Calculated properties

With DFT-PBEsol, we obtain for BiGaSO6 in P312, no. 149 a mean electron mass of 0.71 m_e. Calculations on CuCoCl3 in C2/m, no. 12 with r2SCAN+U+rVV10 yield a mean electron mass of 11.00 m_e. Calculations on C6H18SSi2 in C2/c, no. 15 (at 8 GPa) with EV93 yield a mean electron mass of 0.73 m_e. Calculations on C10H8Br2N2Zn in P-1, no. 2 with r2SCAN+rVV10 yield a mean electron mass of 5.10 m_e. With r2SCAN+U, we obtain for Na2BaU2O7 in I4/mmm a mean electron mass of 5.00 m_e. With r2SCAN+rVV10, we obtain for Na2LiTaSe4 in P-42m, no. 111 a mean electron mass of 2.00 m_e. With DFT-r2SCAN, we obtain for Ta2Ni3S8 in Pbam a mean electron mass of 0.79 m_e. Calculations on MgLa2SiO6 in R-3, no. 148 (-1.2% biaxial strain in the (0001) plane) with DFT-r2SCAN yield a mean electron mass of 0.74 m_e. Calculations on ordered In0.625Al0.375P0.125Sb0.875 in Pmm2, no. 25 (on the lattice of Ga5Al3PSb7) with DFT-PBEsol (remark: doubtful) yield a mean electron mass of 0.21 m_e. Calculations on Gd3MnGaS7 in P63 with DFT-r2SCAN yield a mean electron mass of 4.70 m_e. With r2SCAN+rVV10, we obtain for RuO4 in P-43n, no. 218 a mean electron mass of 2.70 m_e. Calculations on CaTiP2O8 in C2/m, no. 12 with DFT-PBEsol (remark: doubtful) yield a mean electron mass of 2.30 m_e. Calculations on ordered Na0.5Li0.5SrBr3 in R3, no. 146 with r2SCAN+rVV10 yield a mean electron mass of 0.36 m_e. Calculations on Pb2NiTeO6 in Fm-3m, no. 225 with r2SCAN+U yield a mean electron mass of 0.39 m_e. Calculations on Mg3SSe2 in Immm, no. 71 with TPSS (remark: doubtful) yield a mean electron mass of 0.31 m_e. With rMS-RPBEl, we obtain for Rb2CaBr4 in I4/mmm a mean electron mass of 0.43 m_e.